LaAuGe3 (I4mm) was studied in r2SCAN, where its unscreened plasma frequency equals 5.21 eV, its root mean square (RMS) electron velocity on the Fermi surface equals 7.33 ×10⁵ m/s, its ρ0λ product equals 15.1 ×10⁻¹⁶ Ω m², its lowest Drude plasma frequency equals 2.90 eV, its largest intraband plasma frequency equals 6.04 eV and its ρλ product along the best axis equals 11.6 ×10⁻¹⁶ Ω m².
Within r²SCAN+D3(BJ), Sn2As2Se5 (P-3m1) (+3% shear strain between [1-100] and [0001]) is found to have a strain energy per atom of 1.362 meV per atom and a shear stress τ of 0.488 GPa.